crystal & space group & system & measured & functional & remark & result \\
\hline
Hg$_7$InS$_6$Cl$_5$ & P-1, #2 & - & - & vdW-DF-cx & - & lattice parameter along the a axis 7.422 Å; b 10.402 Å; length of lattice vector c 13.733 Å; interaxial angle alpha 108.91 °; lattice angle β 105.28 °; lattice angle γ 93.41 ° \\
barium hexagallate & P6$_3$mc, #186 & at 300 K & - & r2SCAN & - & a-axis lattice thermal conductivity 3.8 W/(m K); b-direction phonon thermal conductivity k$_{ph}$ 3.8 W/(m K); lattice part of the thermal conductivity along c 3.2 W/(m K) \\
stannite CuZn2GaSe4 & I-42m & Si on Ga's site, in the growth that favours it most & - & r2SCAN with HSE06 band edges & - & formation energy with the Fermi level at midgap 0.53 eV \\
V3Mo3Al2C4 & P3m1 & - & - & PET-MAD-S 1.6 (machine-learned potential) & - & K$_0$ 196 GPa \\
anti-PbCl2-type cesium sulfide & - & - & - & r2SCAN+rVV10 shifted to the HSE06 gap & - & threshold energy for direct absorption of 1 per micrometer 3.55 eV; calculated absorption onset energy minus bandgap 0.29 eV; threshold energy for direct absorption of 10 per micrometer 4.08 eV; direct absorption coefficient at 589 nm 0.00 per μm; η$_{max}$ of an ideal 0.5 μm thick solar cell (direct transitions only) 1.0 % \\
Sc3Co2Ge3 & Cmcm & - & - & r2SCAN+rVV10, for the best-conducting or the mean polarisation & above a zero of ε1 at 0.45 eV that is too damped to count & first plasmon energy E$_p$ (best-conducting or mean polarisation) 16.96 eV \\
C$_7$H$_2$BrCl$_2$N & P2$_1$/c, #14 & - & - & r2SCAN+rVV10 & - & magnitude of e²qQ/h at the Br site 591 MHz; position of the highest-frequency peak in the bromine NQR spectrum 296 MHz \\
Ag5Zn2In2 & P-1 & - & - & r2SCAN & - & ρλ figure of merit along the worst transport axis 14.5 ×10⁻¹⁶ Ω m² \\
YRuIr & Imma, #74 & -2.4% biaxial strain in the (001) plane & - & PBEsol & - & volume per atom 17 Å^3/atom \\
Mg$_4$Ag$_5$Ga$_2$ & C2/m, #12 & - & - & r2SCAN & - & silver 4d density of states at the Fermi energy per eV per silver atom 0.037; gallium 4s density of states at the Fermi energy per eV per gallium atom 0.084; gallium 4p density of states at the Fermi energy per eV per gallium atom 0.47 \\
YMgB & Cmcm, #63 & - & - & r2SCAN & - & shear modulus 43.9 GPa; elastic modulus 105 GPa; Poisson's ratio 0.20; mass per unit volume 3.55 g/cm3; bulk modulus (K) 53.0 GPa; Ranganathan–Ostoja-Starzewski anisotropy index 2.1 \\
Tb$_4$CoCd & F-43m, #216 & - & - & r2SCAN & - & ⟨v_F²⟩^(1/2) 0.23 ×10⁶ m/s; ω$_{log}$ 8.8 meV; λ-weighted rms phonon frequency √⟨ω²⟩ 10 meV; product λ⟨ω²⟩ of electron-phonon coupling strength and mean-square phonon energy 55 meV²; energy below which phonons contribute 50% of the EPC constant λ 8.7 meV; highest phonon energy ħω_max 22 meV \\
zirconium silicate & I4$_1$/amd, #141 & (H$_{\mathrm{i}}$ + Vac$_{\mathrm{O}}$) complex & - & HSE06 & the atom fills the vacancy & complex binding energy for Fermi energy at mid-gap (positive means attraction) 1.72 eV \\
Na$_2$AuSb & Cmcm, #63 & - & - & r2SCAN+SOC & The undoped crystal's own electrons and holes change the coefficient by 10 μV/K or more up to 10¹⁹ per cm³ at 600 K and up to 10¹⁹ at 900 K, and the second set's often at heavier doping and lower temperature too. Those values, of which some even have their sign reversed, hang on the gap, and on giving electrons and holes the same relaxation time. r2SCAN usually makes a gap too narrow. HSE06 gives these bands a gap of 0.53 eV & ratio of electrical conductivity to relaxation time at 300 K without doping 0.0017 ×10¹⁸ per Ω m s; ratio of electrical conductivity to relaxation time at 600 K without doping 0.21 ×10¹⁸ per Ω m s; ratio of electrical conductivity to relaxation time at 900 K without doping 1.4 ×10¹⁸ per Ω m s \\
C14H10Li2O6 & P21/c & (10-3) surface, ending in H (out of C2H2O) over H (out of C2H2), C (out of C2H2O4), half a plane of C2H2, C, O (out of C2H2O), LiC, C2H2 (out of C2H2O), C4H4O4 (out of C6H6O4), C, C2HO (out of C2H2O) and LiC, from the bulk band edges & - & r2SCAN+rVV10 & - & conduction band minimum below the vacuum level 3.9 eV \\
GdNiRh & Imma, #74 & - & - & r2SCAN & - & shear modulus 47 GPa; elastic modulus 128 GPa \\
RbV(HPO$_3$)$_2$ & Cmc2$_1$, #36 & - & - & HSE06 & - & optical dielectric constant 2.72; optical refractive index 1.65; Δn 0.136; electronic zero-frequency reflectivity R(0) 0.060; electronic polarizability volume 13.8 Å³ per formula unit \\
CuAu-I-type PtMn & - & - & ordered moment = 4.3 μB (for Mn, neutron diffraction) & WC & doubtful: the run may have ended in a false, metastable or unconverged electronic or spin state & density of electronic states g(E) within roughly 0.4 eV on either side of the Fermi level 0.631 states/eV per atom; maximum local spin moment 3.424 μB \\
BaPd4Ge & C2/m & - & - & r2SCAN & - & interband ε$_2$ at 0.5 eV 58; interband ε$_2$ at 0.75 eV 36; interband ε$_2$ at 1 eV 32; interband ε$_2$ at 1.25 eV 26; interband ε$_2$ at 1.5 eV 19; interband ε$_2$ at 2 eV 15 \\
Mn$_2$PtI$_8$ & C2/m, #12 & - & - & r2SCAN+U+rVV10 & - & d$_{NN}$(Mn–I) 2.65 Å; d$_{NN}$(Pt–I) 2.70 Å \\
C$_{26}$H$_{10}$F$_2$N$_4$Se$_2$ & P-1, #2 & - & - & r2SCAN+rVV10 & - & hull distance 394 meV/atom; cohesion energy 5.58 eV/atom; mass per unit volume 1.95 g/cm3 \\
F-43m InP(100) on F-43m CdS(100), fit 2 & - & - & the interface of InP with CdS: valence band offset = 0.77 eV (InP's edge is the higher, (110) face, crystalline CdS on InP(110), photoemission) & HSE06 & - & valence band discontinuity ΔE$_v$ (positive if higher in InP) 0.65 eV \\
hcp thallium & - & - & longitudinal speed of sound = 1630 m/s (hcp), transverse speed of sound = 480 m/s, Debye temperature = 94 K (295 K) & PBEsol & - & longitudinal sound velocity 1.97 km s⁻¹; transverse elastic wave velocity 0.766 km s⁻¹; θ$_{Debye}$ 82.4 K \\
TaRh$_5$In$_4$ & P4/mmm, #123 & - & - & r2SCAN & - & mean ε2 over 800–2500 nm (interband only, no Drude term) 30 \\
silver titanate & C2/c, #15 & holes & - & r2SCAN+SOC & - & maximum PF/τ at 300 K 9.0 ×10¹⁰ W/(m K² s); maximum PF/τ at 900 K 14 ×10¹⁰ W/(m K² s) \\
I4/mcm RbN3(101) on I41/amd ZrSiO4(110) & - & - & - & r2SCAN+rVV10 & - & work of separation 0.77 J m⁻²; shortest nearest-neighbour distance across the interface 2.34 Å; interfacial dipole -1.49 eV \\
BaCaRhGa & R3m & - & - & r2SCAN+rVV10 & - & ħω_p (intraband, unscreened) 2.77 eV; smallest eigenvalue of the unscreened plasma frequency tensor 2.40 eV; lowest plasmon excitation energy 5.99 eV; LSPR quality factor −ε′/ε″ (λ = 633 nm) 0.52; solar energy absorption of an opaque layer 41 %; visible light transmittance of a 10 nm film 40 % \\
ordered Ga$_{0.5}$Al$_{0.5}$Te & P-6m2, #187 & point defect Vac$_{\mathrm{Al}}$ & - & r2SCAN+rVV10 with HSE06 band edges & - & (-/0) acceptor level above the valence band 0.05 eV; (-/0) acceptor level below the conduction band 1.14 eV \\
manganese(II) bromide & P-3m1, #164 & - & - & r2SCAN+U+rVV10 & - & heat capacity per unit mass at constant volume and 298 K 0.337 J/g·K \\
Zr$_2$TiS$_6$ & P-3m1, #164 & neutral point defect Vac$_{\mathrm{S}}$ (site 1 of 3), 36-atom cell & - & BEEF-vdW & - & net spin magnetisation per cell 1.997 μB; maximum local spin moment 0.543 μB \\
orthorhombic zinc germanium nitride & - & point defect Al$_{\mathrm{Zn}}$ & - & r2SCAN with HSE06 band edges & further charges may be stable & (0/+) donor level above the valence band 3.22 eV; (0/+) donor level below the conduction band 0.03 eV \\
YSc$_2$AlS$_6$ & R3, #146 & at 300 K & - & r2SCAN & - & a-axis lattice thermal conductivity 3.2 W/(m K); b-direction phonon thermal conductivity k$_{ph}$ 3.2 W/(m K); lattice part of the thermal conductivity along c 3.7 W/(m K) \\